{"compound": "triclinic C24H12Cl6", "space_group": "P-1, no. 2", "method": "rVV10", "unit cell volume [Å³]": 1058, "number of formula units Z": 2}
{"compound": "monoclinic HoTaO4", "space_group": "P2/c, no. 13", "method": "DFT-r2SCAN", "unit cell volume (Z = 2) [Å³]": 144.8}
{"compound": "monoclinic Fe2VSe4", "space_group": "Cm, no. 8", "method": "r2SCAN+rVV10", "unit cell volume [Å³]": 295.5, "number of formula units Z": 2}
{"compound": "Cd3PbTe4", "space_group": "P-43m", "method": "DFT-PBEsol", "unit cell volume [Å³]": 298.3, "number of atoms in the cell": 8}